Simulation summary

When InAlN₂ [P3m1, No. 156] is calculated with optB88-vdW, the unit-cell volume is 53.57 Å³ and the number of formula units Z is 1.
We ran LDA on GeZrO₄ [Pmmn, No. 59] and found that its unit-cell volume is 122.6 Å³ and its number of formula units Z is 2.
When LiInCr₄S₈ [F4̄3m, No. 216] is calculated with r²SCAN+U, the unit-cell volume is 1065 Å³ and the number of atoms in the cell is 56.
When NdRhIn₂ [Cmcm, No. 63] is calculated with SevenNet-l3i5 (machine-learned potential), the unit-cell volume (Z = 4) is 370.7 Å³ and the volume per atom is 23.17 Å³.
We ran r2SCAN on TaTi₃Si₂Ge₂ [Pmmm, No. 47] and found that its unit-cell volume (Z = 1) is 124.4 Å³.
When CoRu2P2O10 [P21/c] is calculated with PBE+U, the unit-cell volume is 353.1 Å³ and the number of formula units Z is 2.
When ZrPbO₄ [I4₁/amd, No. 141] is calculated with PBEsol, the unit-cell volume (Z = 4) is 329.1 Å³ and the volume per atom is 13.71 Å³.
When rutile VO2 [P42/mnm] is calculated with CHGNet 0.3.0 (machine-learned potential) (remark: doubtful: it relaxed to a cell whose proportions differ from the given one's by over 8%), the unit-cell volume is 61.80 Å³, the number of atoms in the cell is 6 and the volume per atom is 10.30 Å³.
We ran MS1 on ZrInGa₂ [I4̄m2, No. 119] and found that its unit-cell volume is 149.9 Å³ and its number of atoms in the cell is 8.
We ran PBEsol on CsLiHgF6 [P-31m] and found that its unit-cell volume is 334.6 Å³, its number of formula units Z is 2 and its volume per atom is 18.59 Å³.
We ran r2SCAN on ZrTi₂N₄ [C2/c, No. 15] and found that its unit-cell volume is 325.6 Å³ and its number of formula units Z is 4.
We ran rVV10 on Ga₂Se₂S [Cm, No. 8] and found that its unit-cell volume is 466.0 Å³ and its number of atoms in the cell is 20.
When γ-TiAl [P4/mmm, No. 123] is calculated with PET-MAD-S 1.6 (machine-learned potential), the unit-cell volume (Z = 1) is 32.19 Å³ and the volume per atom is 16.10 Å³.
We ran r2SCAN on FeNiAs₂ [P2₁/m, No. 11] and found that its unit-cell volume is 113.8 Å³, its number of formula units Z is 2 and its volume per atom is 14.22 Å³.
We ran r2SCAN on W₃Ge₂Si₄ [Cm, No. 8] and found that its unit-cell volume (18 atoms) is 251.4 Å³ and its volume per atom is 13.97 Å³.
When MnNi₃Pd [I4mm, No. 107] is calculated with r2SCAN (remark: doubtful), the unit-cell volume (10 atoms) is 122.4 Å³ and the volume per atom is 12.24 Å³.
When Cu₄Al₄Si₇P₁₂Se₄ [P1, No. 1] is calculated with HSE06, the unit-cell volume is 602.3 Å³ and the number of formula units Z is 1.
We ran r²SCAN+rVV10 on Ag₂HgGeTeSe₃ [Cm, No. 8] and found that its unit-cell volume (16 atoms) is 433.9 Å³.
We ran r²SCAN+rVV10 on AlN [F4̄3m, No. 216] and found that its unit-cell volume (8 atoms) is 83.20 Å³.
We ran r2SCAN on Sr2OsH6 [Fm-3m] and found that its unit-cell volume is 441.7 Å³, its number of atoms in the cell is 36 and its volume per atom is 12.27 Å³.
When ZnCuGaAl [Cmme, No. 67] is calculated with PBEsol, the unit-cell volume (Z = 4) is 228.3 Å³.
We ran MACE-MPA-0 (machine-learned potential) on CoNi₄Cu₅ [C2/m, No. 12] and found that its unit-cell volume is 228.6 Å³ and its number of formula units Z is 2.
When Fe₄MnPd₃ [P4/mmm, No. 123] is calculated with PBEsol, the unit-cell volume is 103.7 Å³ and the number of atoms in the cell is 8.
We ran optB86b-vdW on PdSi₂Se₅ [Pm, No. 6] and found that its unit-cell volume is 197.4 Å³ and its number of formula units Z is 1.
We ran MACE-MPA-0 (machine-learned potential) on PdFe₂Co [P3m1, No. 156] and found that its unit-cell volume (4 atoms) is 51.72 Å³ and its volume per atom is 12.93 Å³.
We ran optB88-vdW on zircon-type ScPO4 [I41/amd] and found that its unit-cell volume (Z = 4) is 254.4 Å³.
We ran HSE06 on Ba₂GaNbO₆ [Fm3̄m, No. 225] and found that its unit-cell volume is 520.3 Å³ and its number of formula units Z is 4.
When K₃TaSeTe₃ [R3m, No. 160] is calculated with r2SCAN, the unit-cell volume (hexagonal axes) is 914.2 Å³, the number of atoms in the cell is 24 and the volume per atom is 38.09 Å³.
When V₂WGe₂ [P4/mbm, No. 127] is calculated with r2SCAN, the unit-cell volume (10 atoms) is 143.0 Å³.
We ran SevenNet-l3i5 (machine-learned potential) on Tl₄SiC₄ [P6₃mc, No. 186] and found that its unit-cell volume (Z = 2) is 313.0 Å³.
When KSnCl3 [Cmc21] is calculated with r²SCAN+rVV10, the unit-cell volume (Z = 4) is 583.6 Å³ and the volume per atom is 29.18 Å³.
We ran rigid-ion Morse (force field) on α-quartz GeO2 [P3221] and found that its unit-cell volume is 149.6 Å³ and its number of atoms in the cell is 9.